First-principles data

| Compound | Space group | measured | Method | Remark | Bulk over shear modulus | Longitudinal sound speed [km/s] | Transverse sound speed [km/s] | Mean sound speed [km/s] | Debye temperature [K] | Minimum lattice thermal conductivity [W/(m K)] |
|---|---|---|---|---|---|---|---|---|---|---|
| Gd3Co4Sn13 | Pm-3n | - | DFT (r2SCAN) | metallic, and in good metals electrons carry most of the heat | 1.87 | 4.20 | 2.35 | 2.61 | 280 | 0.64 |
| Mn3SnP4O16 | Pm, monoclinic | - | r2SCAN+U | - | 1.12 | 5.10 | 3.25 | 3.57 | 465 | 1.2 |
| Ga4ZnTi5 | P4/mmm, tetragonal | - | DFT (r2SCAN) | metallic, and in good metals electrons carry most of the heat | 1.63 | 6.01 | 3.49 | 3.87 | 463 | 1.2 |
| ZnRh4MgSc2 | R-3m, rhombohedral | - | DFT (r2SCAN) | metallic, and in good metals electrons carry most of the heat | 2.29 | 5.47 | 2.87 | 3.21 | 386 | 1.0 |
| Ho3SbO3 | C2/m, monoclinic | - | DFT (r2SCAN) | - | 2.21 | 4.55 | 2.42 | 2.70 | 306 | 0.76 |
| Y4SbAs2Se | P2/m, monoclinic | - | r2SCAN+rVV10 | metallic, and in good metals electrons carry most of the heat | 1.50 | 5.10 | 3.03 | 3.35 | 339 | 0.72 |
| MoIn6O12 | R-3, rhombohedral | - | DFT (r2SCAN) | - | 2.55 | 6.14 | 3.12 | 3.50 | 451 | 1.3 |
| Y4Au3Ge | Pmm2 | - | DFT (r2SCAN) | metallic, and in good metals electrons carry most of the heat | 2.88 | 3.81 | 1.85 | 2.08 | 216 | 0.51 |
| alpha-CrPO4 | - | - | r2SCAN+U | - | 1.56 | 8.09 | 4.76 | 5.27 | 688 | 1.9 |
| WV3 | Immm, orthorhombic | - | DFT (r2SCAN) | metallic, and in good metals electrons carry most of the heat | 4.53 | 5.34 | 2.21 | 2.50 | 309 | 0.94 |
| CuGe2SiAs4 | Fmm2, orthorhombic | - | DFT (r2SCAN) | metallic, and in good metals electrons carry most of the heat | 2.83 | 4.20 | 2.06 | 2.31 | 245 | 0.59 |
| NaBO4H4 | P2_12_12_1, orthorhombic | - | DFT (r2SCAN) | - | 2.06 | 5.51 | 2.99 | 3.34 | 494 | 1.6 |
| C7H13ClN2O | P-1, triclinic | - | r2SCAN+rVV10 | - | 2.18 | 4.01 | 2.14 | 2.39 | 344 | 1.1 |
| Ca5GeSi2 | I4/mcm, tetragonal | - | DFT (r2SCAN) | metallic, and in good metals electrons carry most of the heat | 1.38 | 5.76 | 3.50 | 3.87 | 383 | 0.79 |
| YSr4Te5 | I4/m, tetragonal | - | r2SCAN+rVV10 | metallic, and in good metals electrons carry most of the heat | 1.63 | 3.85 | 2.24 | 2.48 | 226 | 0.43 |
| Pd2EuSi2 | I4/mmm, tetragonal | Debye temperature = 215 K (Mössbauer derived; crystalline, high temperature region, 151Eu Mössbauer) | DFT (r2SCAN) | metallic, and in good metals electrons carry most of the heat | 2.28 | 4.83 | 2.54 | 2.84 | 324 | 0.81 |
| BaMnGaF7 | C2/c | - | r2SCAN+U | - | 2.55 | 4.70 | 2.38 | 2.67 | 335 | 0.94 |
| PaPdKS3 | Cmcm, orthorhombic | - | DFT (r2SCAN) | - | 1.68 | 3.64 | 2.09 | 2.32 | 241 | 0.53 |
| Pt2Rh5W | I4/mmm, tetragonal | - | DFT (r2SCAN) | metallic, and in good metals electrons carry most of the heat | 1.96 | 5.50 | 3.03 | 3.38 | 414 | 1.1 |
| SrCaAgZn | Amm2 | - | DFT (r2SCAN) | metallic, and in good metals electrons carry most of the heat | 2.38 | 3.36 | 1.74 | 1.95 | 189 | 0.40 |
| HfZrCo4 | F-43m | - | DFT (r2SCAN) | metallic, and in good metals electrons carry most of the heat | 2.10 | 5.31 | 2.86 | 3.20 | 397 | 1.1 |
| Fe6Co | I4/mmm | - | DFT (r2SCAN) | metallic, and in good metals electrons carry most of the heat | 2.36 | 5.97 | 3.10 | 3.47 | 457 | 1.3 |
| BeSr2Si2O7 | P-42_1m, tetragonal | - | DFT (r2SCAN) | - | 1.79 | 7.10 | 4.02 | 4.47 | 574 | 1.6 |
| ilmenite-type MnNaCl3 | - | - | r2SCAN+U | - | 2.38 | 4.32 | 2.24 | 2.51 | 261 | 0.60 |
| Rh3BaSi2 | Imma, orthorhombic | - | DFT (r2SCAN) | metallic, and in good metals electrons carry most of the heat | 1.92 | 5.53 | 3.07 | 3.42 | 394 | 0.98 |
| Heusler Ni2MnSb | Fm-3m | - | DFT (r2SCAN) | metallic, and in good metals electrons carry most of the heat | 5.19 | 4.59 | 1.80 | 2.04 | 253 | 0.79 |
| AlRuFeMn | F-43m, cubic | - | DFT (r2SCAN) | metallic, and in good metals electrons carry most of the heat | 2.04 | 5.75 | 3.13 | 3.49 | 444 | 1.2 |
| Bi2Mg4N | I4/mmm, tetragonal | - | DFT (r2SCAN) | metallic, and in good metals electrons carry most of the heat | 2.79 | 3.80 | 1.87 | 2.10 | 229 | 0.56 |
| Bi2TiZr6 | P-62m, hexagonal | - | DFT (r2SCAN) | metallic, and in good metals electrons carry most of the heat | 2.11 | 4.44 | 2.39 | 2.67 | 279 | 0.63 |
| CuCo2La2 | Immm, orthorhombic | - | DFT (r2SCAN) | metallic, and in good metals electrons carry most of the heat | 3.52 | 3.57 | 1.62 | 1.83 | 201 | 0.51 |
| CrMnK3O8 | R3m, rhombohedral | - | DFT (r2SCAN) | - | 1.94 | 4.25 | 2.35 | 2.62 | 312 | 0.80 |
| ScNaF4 | P3_1, trigonal | - | DFT (r2SCAN) | - | 1.90 | 5.90 | 3.28 | 3.65 | 470 | 1.3 |